DFT results

Calculations on W8Ta2Zr [No. 12] with HISS yield a conventional cell volume of 362.7 Å³ and a number of formula units Z of 2.

With r2SCAN, we obtain for LiNd(SeO4)2 [P-1] a unit cell volume of 329.8 Å³, a number of atoms in the cell of 24 and a volume per atom of 13.74 Å³.

With vdW-DF3-opt1, we obtain for Zr2PtS3Te3 [No. 8] a volume of the unit cell (18 atoms) of 438.4 Å³ and a volume per atom of 24.35 Å³.

Calculations on Ga2Au2ErSr [No. 164] with MACE-MPA-0 (machine-learned potential) yield a unit-cell volume (6 atoms) of 139.1 Å³.

With r2SCAN, we obtain for ZrGeSi [No. 63] a volume of the unit cell of 210.1 Å³ and a number of formula units Z of 4.

With PBE, we obtain for Ga4InPAs4 [No. 8] a unit cell volume of 483.8 Å³ and a number of formula units Z of 2.

Calculations on NpBr3 [No. 176] with r2SCAN yield a unit cell volume (8 atoms) of 244.3 Å³ and a volume per atom of 30.53 Å³.

Calculations on Ga3O3(AsO4) [R3m] with r2SCAN yield a cell volume V (hexagonal axes, 33 atoms) of 381.2 Å³.